| crystal | space group | functional | result |
|---|---|---|---|
| Al2Co3Mo | P4/mmm | r²SCAN | energy above the hull (EAH) 43 meV per atom; atomization energy per atom 4.81 eV/atom; DOS at EF 0.35 per eV per atom; γ_bare 4.98 mJ/(mol K²); volumetric mass density 7.50 g cm⁻³ |
| InPtIrMg | F-43m | r²SCAN | energy above the hull (EAH) 75 meV per atom; atomization energy per atom 4.73 eV/atom; DOS at EF 0.47 per eV per atom; γ_bare 4.44 mJ/(mol K²); volumetric mass density 13.55 g cm⁻³; E_form (SOC) -0.476 eV/atom |
| TaZr5Sb2 | I4/mcm | r²SCAN | energy above the hull (EAH) 34 meV per atom; atomization energy per atom 5.72 eV/atom; DOS at EF 0.90 per eV per atom; γ_bare 16.96 mJ/(mol K²); volumetric mass density 8.18 g cm⁻³; E_form (SOC) -0.540 eV/atom |
| RuCo3La8 | Cm | r²SCAN | energy above the hull (EAH) 145 meV per atom; atomization energy per atom 4.32 eV/atom; DOS at EF 0.78 per eV per atom; γ_bare 22.1 mJ/(mol K²); volumetric mass density 5.84 g cm⁻³ |
| VAg2Se4 | P-42m | r2SCAN+rVV10 | energy above the hull (EAH) 119 meV per atom; atomization energy per atom 3.47 eV/atom; DOS at EF 0.52 per eV per atom; γ_bare 8.47 mJ/(mol K²); volumetric mass density 5.12 g cm⁻³ |
| AgSmAs2 | Pnma | r²SCAN | energy above the hull (EAH) 5 meV per atom; DOS at EF 0.11 per eV per atom; γ_bare 1.08 mJ/(mol K²); volumetric mass density 7.94 g cm⁻³ |
| Ga2Rh4VMg | P4/mmm | r²SCAN | energy above the hull (EAH) 0.0 meV per atom; atomization energy per atom 4.92 eV/atom; DOS at EF 0.26 per eV per atom; γ_bare 4.88 mJ/(mol K²); volumetric mass density 9.45 g cm⁻³ |
| MoEu3O6 | R-3 | r²SCAN | energy above the hull (EAH) 0.0 meV per atom; atomization energy per atom 5.87 eV/atom; DOS at EF 0.87 per eV per atom; γ_bare 20.6 mJ/(mol K²); volumetric mass density 7.13 g cm⁻³ |
| Co9Sc2Ca | R-3m | r²SCAN | energy above the hull (EAH) 34 meV per atom; atomization energy per atom 4.49 eV/atom; DOS at EF 0.84 per eV per atom; γ_bare 23.6 mJ/(mol K²); volumetric mass density 6.65 g cm⁻³ |
| Sc2Pt4GaSi | Amm2 | r²SCAN | energy above the hull (EAH) 6 meV per atom; atomization energy per atom 5.95 eV/atom; DOS at EF 0.26 per eV per atom; γ_bare 4.96 mJ/(mol K²); volumetric mass density 12.43 g cm⁻³; E_form (SOC) -1.134 eV/atom |
| YCu2B2C | I4/mmm | r²SCAN | energy above the hull (EAH) 51 meV per atom; atomization energy per atom 5.68 eV/atom; DOS at EF 0.21 per eV per atom; γ_bare 2.94 mJ/(mol K²); volumetric mass density 6.05 g cm⁻³ |
| InAuNb4C2 | P-6m2 | r²SCAN | energy above the hull (EAH) 4 meV per atom; atomization energy per atom 6.36 eV/atom; DOS at EF 0.38 per eV per atom; γ_bare 7.12 mJ/(mol K²); volumetric mass density 9.55 g cm⁻³; E_form (SOC) -0.518 eV/atom |
| Cu2Au | Pnma | r²SCAN | energy above the hull (EAH) 8 meV per atom; atomization energy per atom 3.78 eV/atom; DOS at EF 0.30 per eV per atom; γ_bare 2.13 mJ/(mol K²); volumetric mass density 13.21 g cm⁻³; E_form (SOC) -0.051 eV/atom |
| Bi3Ga4As | R3m | r2SCAN+rVV10 | energy above the hull (EAH) 57 meV per atom; atomization energy per atom 2.91 eV/atom; DOS at EF 0.07 per eV per atom; γ_bare 1.28 mJ/(mol K²); volumetric mass density 6.97 g cm⁻³; E_form (SOC) -0.036 eV/atom |
| Ga3ZnPd4Sr2 | P-4m2 | r²SCAN | energy above the hull (EAH) 8 meV per atom; atomization energy per atom 3.72 eV/atom; DOS at EF 0.45 per eV per atom; γ_bare 10.5 mJ/(mol K²); volumetric mass density 7.32 g cm⁻³ |
| Zn2Pd9Nb | P4/mmm | r²SCAN | energy above the hull (EAH) 36 meV per atom; atomization energy per atom 4.25 eV/atom; DOS at EF 0.69 per eV per atom; γ_bare 19.6 mJ/(mol K²); volumetric mass density 11.04 g cm⁻³ |